DFT results

Compound; Space group; Case; Theory; Remark; Result
MgZnO2; Pmc21; Zn vacancy, in the growth that favours it most; r2SCAN with HSE06 band edges; further charges may be stable; "formation energy at the VBM for charge state -1 5.80 eV; formation energy at the VBM for charge state -2 8.13 eV"
barium hexafluorostannate; R-3; F_i, in the growth that favours it most; r2SCAN with HSE06 band edges; -; "formation energy at the VBM for charge state +1 0.68 eV; formation energy at the VBM for charge state 0 2.38 eV; formation energy at the VBM for charge state -1 5.27 eV"
B5 I1 Mg8 N10; Imma; Be_B, site 8h at 0 0.11 0.1, in the growth that favours it most; r2SCAN with HSE06 band edges; further charges may be stable; "formation energy at the VBM for charge state 0 2.62 eV; formation energy at the VBM for charge state -1 4.11 eV"
Al2 Ca5 P6; Pbam; V_P, site 4h at 0.01 0.41 0.5, in the growth that favours it most; r2SCAN with HSE06 band edges; further charges may be stable; "formation energy at the VBM for charge state +1 0.60 eV; formation energy at the VBM for charge state 0 1.26 eV; formation energy at the VBM for charge state -1 2.28 eV"